DFT results

When Mn2HfS4 (P4122) is calculated with HSE06 hybrid DFT, the calculated band gap is 1.39 eV.
We ran TASK on LiVCoAl (No. 216) (under biaxial strain of +1.2% in the (001) plane) and found that its calculated band gap is 0.46 eV.
We ran HSE06 hybrid DFT on C12H14N2O5 (No. 2) and found that its calculated band gap is 3.56 eV.
We ran r2SCANh on CuCd(SeO3)2 (P21/c) and found that its calculated band gap is 3.25 eV.
When KIn2AlCl6 (No. 164) is calculated with r2SCAN+rVV10, the calculated band gap is 4.01 eV.
We ran HSE06 hybrid DFT on Ba2SnS3F2 (No. 62) and found that its calculated band gap is 3.46 eV. In experiments on Ba2SnS3F2 (orthorhombic), the band gap is 3.21 eV (powder).
When Pd5Ag3 (Cmmm) (+1.6% uniaxial strain along [010]) is calculated with HSE06 hybrid DFT, the calculated band gap is 0.00 eV.
We ran HSE06 hybrid DFT on NiCuAs6 (No. 12) and found that its calculated band gap is 0.00 eV.
We ran B3PW91 on Ga4Al4Se7S (No. 156) (pressure: 3 GPa) and found that its calculated band gap is 1.94 eV.
When Ga2Al4P3As3 (Pm) (-1.5% biaxial strain in the (001) plane, other dimensions held) is calculated with PBEsol+D3(BJ), the calculated band gap is 1.08 eV.
When luzonite Ga3AlAs4 (P-43m) is calculated with GW (G₀W₀@r2SCAN), the calculated band gap is 1.82 eV. In the lab, Ga0.75Al0.25As (alloy, F-43m) shows a band gap of 1.81 eV (film, 300 K, direct, reflectivity).
We ran r2SCAN meta-GGA on LiCeO2 (No. 123) and found that its calculated band gap is 0.00 eV.
When NaPt3O6 (No. 65) is calculated with r2SCAN meta-GGA, the calculated band gap is 0.00 eV.
When Na3Fe(NH3)(CN)5·7H2O (No. 2) is calculated with HSE06 hybrid DFT, the calculated band gap is 5.51 eV.
When a (1 1 0) slab of Nb2Ti3C5 (No. 12) (8.7 Å slab) is calculated with DFT-LDA, the calculated band gap is 0.00 eV.
We ran DD-RSH-CAM with spin-orbit coupling on Sr3Ga2P4 (C2/c) and found that its calculated band gap is 1.92 eV.
We ran HSE06 hybrid DFT on TlSO3Cl (R-3m) and found that its calculated band gap is 5.00 eV.
We ran HSE06 hybrid DFT on BaLa2Sc2O7 (P42/mnm) and found that its calculated band gap is 5.33 eV.
We ran r2SCAN meta-GGA on Ba3SrO4 (R-3m) and found that its calculated band gap is 2.63 eV.
We ran HSE06 hybrid DFT on BaYAuTe2Se (No. 63) and found that its calculated band gap is 1.33 eV.
We ran r2SCAN meta-GGA on Sr2MgNi16 (No. 160) and found that its calculated band gap is 0.00 eV.
When cubic K2SnCl6 (No. 225) (under biaxial strain of -2% in the (001) plane) is calculated with DFT-LDA, the calculated band gap is 1.75 eV.
When Cu4Cd2SnSiS2Se6 (No. 8) is calculated with HSE06 hybrid DFT, the calculated band gap is 1.23 eV.
We ran r2SCAN+rVV10 on C10H16Cl2N4O3 (No. 2) and found that its calculated band gap is 2.77 eV.